orthorhombic tantalum pentoxide (space group Pmmn), rhodium at the tantalum position, 25% Rh by r2SCAN meta-GGA (remark: doubtful: the moment doesn't fit the electron count, so bands are partly filled on this k-mesh) → M_tot per cell 0.556 Bohr magnetons, largest atomic spin magnetic moment 0.226 Bohr magnetons
low cristobalite (silica), palladium at the silicon position, 1 in 8 by PBEsol+SOC → M_tot per cell 1.954 Bohr magnetons, largest atomic spin magnetic moment 0.712 Bohr magnetons, magnitude of the largest atomic orbital magnetic moment 0.144 Bohr magnetons
MgFeCo3O8 (space group R-3m), neutral O vacancy (3-fold site), 26-atom cell by HSE12s → M_tot per cell 4 Bohr magnetons, largest atomic spin magnetic moment 4.169 Bohr magnetons
monoclinic KCr5Se8 (space group C2/m), neutral chromium vacancy (site 2 of 3), 28-atom cell by DFT (PBEsol) (remark: doubtful: it relaxed to a cell whose proportions differ from the given one's by over 8%) → M_tot per cell 24.05 Bohr magnetons, largest atomic spin magnetic moment 2.817 Bohr magnetons
monoclinic NaMnSi2O6 (space group C2/c), tin at the manganese position, 1 in 4 by r2SCAN meta-GGA (remark: doubtful: the cell isn't fully relaxed) → M_tot per cell 13 Bohr magnetons, largest atomic spin magnetic moment 4.131 Bohr magnetons
MoCuAl4 (space group P4/mmm), V substituting for Mo, 1 in 4 by HSE03 (remark: doubtful) → M_tot per cell 0.477 Bohr magnetons
triclinic Al5B20C2N23 (space group P1), far pair by MS-PBEl (remark: doubtful: the moment doesn't fit the electron count, so bands are partly filled on this k-mesh) → M_tot per cell 1.031 Bohr magnetons, largest atomic spin magnetic moment 0.299 Bohr magnetons
rhombohedral LiLa2FeO6 (space group R-3), cadmium at the iron position, 1 in 4 by DFT (PBEsol) (remark: not the ground state) → M_tot per cell 10 Bohr magnetons, largest atomic spin magnetic moment 2.214 Bohr magnetons